{"compound": "Cs3Rb2NaCl6", "space_group": "C2/m", "method": "r²SCAN + SOC", "valence spin splitting [meV]": 0.00, "valence spin splitting coefficient α [eV Å]": 0.00, "conduction spin splitting [meV]": 0.00, "conduction spin splitting coefficient α [eV Å]": 0.00}
{"compound": "Cl2 H2 Sr1", "space_group": "C2/m, #12", "method": "r²SCAN + SOC", "valence spin splitting [meV]": 0.00, "valence spin splitting coefficient α [eV Å]": 0.00, "conduction spin splitting [meV]": 0.00, "conduction spin splitting coefficient α [eV Å]": 0.00}
{"compound": "Ac1 K2 N4 Re1", "space_group": "I-4, #82", "method": "r²SCAN + SOC", "valence spin splitting [meV]": 0.00, "conduction spin splitting [meV]": 4, "conduction spin splitting coefficient α [eV Å]": 0.15}
{"compound": "KLiPtBr6", "space_group": "P312", "method": "r²SCAN + SOC", "valence spin splitting [meV]": 180, "conduction spin splitting [meV]": 30}
{"compound": "Al2 Ca1 F8", "space_group": "C2/c, #15", "method": "r²SCAN + SOC", "valence spin splitting [meV]": 0.00, "valence spin splitting coefficient α [eV Å]": 0.00, "conduction spin splitting [meV]": 0.00, "conduction spin splitting coefficient α [eV Å]": 0.00}
{"compound": "Br8 Ca2 Mg1 Pb1", "space_group": "P2/m, #10", "method": "r²SCAN + SOC", "valence spin splitting [meV]": 0.00, "valence spin splitting coefficient α [eV Å]": 0.00, "conduction spin splitting [meV]": 0.00, "conduction spin splitting coefficient α [eV Å]": 0.00}
{"compound": "Bi3 Ce1 K3 S8", "space_group": "R-3m, #166", "method": "r²SCAN + SOC", "valence spin splitting [meV]": 0.00, "valence spin splitting coefficient α [eV Å]": 0.00, "conduction spin splitting [meV]": 0.00, "conduction spin splitting coefficient α [eV Å]": 0.00}
{"compound": "Cu2 H3 K1", "space_group": "Cmcm, #63", "method": "r²SCAN + SOC", "valence spin splitting [meV]": 0.00, "valence spin splitting coefficient α [eV Å]": 0.00, "conduction spin splitting [meV]": 0.00, "conduction spin splitting coefficient α [eV Å]": 0.00}
{"compound": "orthorhombic AgSCN", "space_group": "Pnnm, #58", "method": "r²SCAN + SOC", "valence spin splitting [meV]": 0.00, "valence spin splitting coefficient α [eV Å]": 0.00, "conduction spin splitting [meV]": 0.00, "conduction spin splitting coefficient α [eV Å]": 0.00}
{"compound": "O12 Ti3 Y4", "space_group": "P-1, #2", "method": "r²SCAN + SOC", "valence spin splitting [meV]": 0.00, "valence spin splitting coefficient α [eV Å]": 0.00, "conduction spin splitting [meV]": 0.00, "conduction spin splitting coefficient α [eV Å]": 0.00}
{"compound": "H9 K1 Rb1 Re1", "space_group": "Pnma, #62", "method": "r²SCAN + SOC", "valence spin splitting [meV]": 0.00, "valence spin splitting coefficient α [eV Å]": 0.00, "conduction spin splitting [meV]": 0.00, "conduction spin splitting coefficient α [eV Å]": 0.00}
{"compound": "Be2 F8 K1 Sc1", "space_group": "C2/m, #12", "method": "r²SCAN + SOC", "valence spin splitting [meV]": 0.00, "valence spin splitting coefficient α [eV Å]": 0.00, "conduction spin splitting [meV]": 0.00, "conduction spin splitting coefficient α [eV Å]": 0.00}